compound; space group; system; method; remark; result
Hf3ZrO8; P-1; F on O's site, site 2i at 0.43 0.35 0.83; r2SCAN with HSE06 band edges; further charges may be stable; spectral width of the emission at room temperature (h⁺ capture, initial q = 0) 0.59 eV
Hf3N4; No. 12; N vacancy defect (Vac_N), on the 4i (0.15, 0, 0.34) site; r2SCAN with HSE06 band edges; further charges may be stable; spectral width of the emission at room temperature (h⁺ capture, initial q = +2) 0.42 eV
Li4TaNb3O12; R3; Ti on Nb's site, site 3a at 0 0 0.86; r2SCAN with HSE06 band edges; -; PL FWHM (300 K, electron capture, initial charge 0) 0.72 eV